DFT results

compound & symmetry & method & result \\
\hline
famatinite Cu$_{3}$SbS$_{4}$ & - & r²SCAN & cell volume 309.9 Å³; number of formula units Z 2 \\
YCo$_{2}$Al$_{2}$ & I4/mmm & HSE06 & cell volume 157.0 Å³; number of formula units Z 2; volume per atom 15.70 Å³ \\
Cs$_{2}$GeCl$_{5}$Br & I4mm & SCAN & cell volume (18 atoms) 554.3 Å³; volume per atom 30.80 Å³ \\
H2Si2CO3 & P21 & HSE06 & cell volume 186.6 Å³; number of formula units Z 2 \\